Compound, Symmetry, Method, Elastic constant (C24) [GPa], Elastic constant (C25) [GPa], Elastic constant (C26) [GPa], Elastic constant (C34) [GPa], Elastic constant (C35) [GPa], Elastic constant (C36) [GPa]
C24H32CuN8O4S2, P-1, r2SCAN+rVV10, 1.8, 1.6, 4.6, 5.0, -0.3, -0.9